Computed values

According to r2SCAN+rVV10 with independent particles and HSE06's gap, where absorption reaches 1 per μm, AgGa$_{3}$As$_{2}$Se$_{2}$ (No. 115) has a photon energy at α = 1 × 10⁴ cm⁻¹ of 1.04 eV.